First-principles data

Task: estimate the r²SCAN result for hexagonal Nb6MnAs2 [#189].
Answer: E_form -0.39 eV/atom